Simulation summary

With r²SCAN+rVV10, we obtain for ThPo2I2 (C2/m) an I NQCC (absolute value) of 260 MHz and a highest NQR transition frequency for I of 69.4 MHz.
With HSE06, we obtain for an Y_Ca-H_i pair in α-calcium fluoride (remark: the host may rearrange around Y_Ca–H_i(-1)) a total magnetization for charge state q = -1 of 1 μ_B.
With HSE06, we obtain for Na2LiVF6 (P21/c) a highest V on-site moment magnitude within atom-centered spheres of 1.54 μ_B.
Calculations on B3AlP3As (Amm2) (at 4.5 gigapascals) with r²SCAN yield a lowest zone-center optical phonon frequency (negative if imaginary) of 68.88 1/cm.
Calculations on BaCo2(PO4)2 (R-3) with r²SCAN+U and HSE06 yield a static k value of 9.5.
With r²SCAN+rVV10, we obtain for AlSiS (R-3m) (temperature: 300) a c-axis lattice thermal conductivity at room temperature from the Boltzmann transport equation with r2SCAN of 3.27 W/m·K.
Calculations on CdPd3O4(111) surface (Pm-3n) (top layer Pd3O4, then Cd) with r²SCAN yield a work function of 4.97 eV.
Calculations on the V_Ag defect in silver gallium telluride (AgGaTe2) (I-42d) with HSE06 yield an acceptor ionization energy (-1/0) of 0.03 eV and a (-1/0) defect level below the bottom of the conduction band of 1.24 eV.